Calculated properties

Within hybrid DFT (HSE06), V_Cd^{×} (next to 2 S and 2 Se) in monoclinic Cd2Zn4S5Se (Cm) (36-atom supercell) is found to have an average outward breathing displacement of the defect's nearest neighbours of -0.365 Å and a maximum atomic displacement in the host lattice of 0.764 Å.

Mg_Zr^{×} (site 5 of 5) in tetragonal Mg3HfZr12 (P4/mmm) (32-atom supercell) was studied in DFT (r2SCAN), where its average outward breathing displacement of the defect's nearest neighbours equals -0.004 Å and its maximum atomic displacement in the host lattice equals 0.063 Å.

A neutral N vacancy (site 2 of 5) in Ga5AlN5As (Cm) (36-atom cell) was studied in DFT (r2SCAN), where its average outward breathing displacement of the defect's nearest neighbours equals -0.047 Å and its maximum atomic displacement in the host lattice equals 0.327 Å.

V_Pt^{×} in trigonal HfPtS2Se2 (P3m1) (24-atom supercell) was studied in r²SCAN+D3(BJ), where its average outward breathing displacement of the defect's nearest neighbours equals -0.131 Å and its maximum atomic displacement in the host lattice equals 0.856 Å.

Within DFT (r2SCAN), V_Zr^{×} in rhombohedral ZrNb5N6 (R32) (48-atom supercell) is found to have an average outward breathing displacement of the defect's nearest neighbours of 0.033 Å and a maximum atomic displacement in the host lattice of 0.068 Å.

Within DFT (r2SCAN), V_Se^{×} (next to 4 Hg) in trigonal Cd3Hg3S4Se2 (P3m1) (36-atom supercell) is found to have an average outward breathing displacement of the defect's nearest neighbours of -0.387 Å and a maximum atomic displacement in the host lattice of 0.696 Å.

Within DFT (r2SCAN), a neutral Ti vacancy (6-fold site) in Ti4C3Bi (R-3m) (32-atom cell) is found to have an average outward breathing displacement of the defect's nearest neighbours of 0.094 Å and a maximum atomic displacement in the host lattice of 0.109 Å.

Within DFT (r2SCAN), Sc_Hf^{×} in tetragonal ScHfZr2 (P4/mmm) (32-atom supercell) is found to have an average outward breathing displacement of the defect's nearest neighbours of 0.040 Å and a maximum atomic displacement in the host lattice of 0.047 Å.

Within DFT (r2SCAN), V_Se^{×} (site 2 of 5) in monoclinic Pb7SSe5Te (Cm) (42-atom supercell) is found to have an average outward breathing displacement of the defect's nearest neighbours of -0.128 Å and a maximum atomic displacement in the host lattice of 0.353 Å.

Within DFT (r2SCAN), a neutral Zn vacancy (site 3 of 3) in Mg4CdZn3O8 (Pm) (32-atom cell) is found to have an average outward breathing displacement of the defect's nearest neighbours of 0.197 Å and a maximum atomic displacement in the host lattice of 0.306 Å.

Within r²SCAN+rVV10, Te_W^{×} (site 3 of 4) in monoclinic ordered WS0.25Te1.75 (Cm) (24-atom supercell) is found to have an average outward breathing displacement of the defect's nearest neighbours of 0.284 Å and a maximum atomic displacement in the host lattice of 0.665 Å.

V_Au^{×} (5-fold site) in tetragonal Y2PdAu3Ga4 (P-4m2) (30-atom supercell) was studied in DFT (r2SCAN), where its average outward breathing displacement of the defect's nearest neighbours equals -0.328 Å and its maximum atomic displacement in the host lattice equals 0.343 Å.

Within DFT (r2SCAN), a neutral C vacancy (site 1 of 3) in Ta3Nb2C5 (Immm) (50-atom cell) is found to have an average outward breathing displacement of the defect's nearest neighbours of 0.056 Å and a maximum atomic displacement in the host lattice of 0.070 Å.

V_Cd^{×} in rhombohedral ordered Cd0.25Zn0.75S0.5Se0.5 (R3m) (32-atom supercell) was studied in DFT (r2SCAN), where its average outward breathing displacement of the defect's nearest neighbours equals -0.151 Å and its maximum atomic displacement in the host lattice equals 0.166 Å.

A neutral O vacancy in Al2CO (P-4m2) (32-atom cell) was studied in DFT (r2SCAN), where its average outward breathing displacement of the defect's nearest neighbours equals -0.018 Å and its maximum atomic displacement in the host lattice equals 0.049 Å.

Within DFT (r2SCAN), a neutral Sb-on-Au antisite in SrAu4Sb (F-43m) (24-atom cell) is found to have an average outward breathing displacement of the defect's nearest neighbours of 0.069 Å and a maximum atomic displacement in the host lattice of 0.347 Å.

V_Cr^{×} in hexagonal TaCrGaC (P-6m2) (32-atom supercell) was studied in DFT (r2SCAN), where its average outward breathing displacement of the defect's nearest neighbours equals 0.037 Å and its maximum atomic displacement in the host lattice equals 0.090 Å.

Within DFT (r2SCAN), Hf_Bi^{×} in trigonal Hf3Zr3ZnBi2 (P31m) (27-atom supercell) is found to have an average outward breathing displacement of the defect's nearest neighbours of -0.025 Å and a maximum atomic displacement in the host lattice of 0.076 Å.

V_Te^{×} (5-fold site) in monoclinic Hf2InTe4 (P2/m) (28-atom supercell) was studied in DFT (r2SCAN), where its average outward breathing displacement of the defect's nearest neighbours equals -0.752 Å and its maximum atomic displacement in the host lattice equals 3.098 Å.

Bi_Li^{×} (site 1 of 2) in rhombohedral NaLi2BiBr6 (R3) (40-atom supercell) was studied in DFT (r2SCAN), where its average outward breathing displacement of the defect's nearest neighbours equals 0.236 Å and its maximum atomic displacement in the host lattice equals 1.065 Å.

V_O^{×} (site 4 of 4) in orthorhombic TiSi3O8 (Pmmm) (36-atom supercell) was studied in DFT (r2SCAN), where its average outward breathing displacement of the defect's nearest neighbours equals 0.244 Å and its maximum atomic displacement in the host lattice equals 0.279 Å.

Within DFT (r2SCAN), V_Si^{×} in tetragonal CaPt3Si (I4mm) (25-atom supercell) is found to have an average outward breathing displacement of the defect's nearest neighbours of -0.122 Å and a maximum atomic displacement in the host lattice of 0.145 Å.

A neutral Lu vacancy (20-fold site) in LuFe4B (P6/mmm) (36-atom cell) was studied in DFT (r2SCAN), where its average outward breathing displacement of the defect's nearest neighbours equals -0.021 Å and its maximum atomic displacement in the host lattice equals 0.113 Å.

Within DFT (r2SCAN), Sc_Hf^{×} in trigonal Sc3HfSn2C2 (P3m1) (32-atom supercell) is found to have an average outward breathing displacement of the defect's nearest neighbours of 0.033 Å and a maximum atomic displacement in the host lattice of 0.033 Å.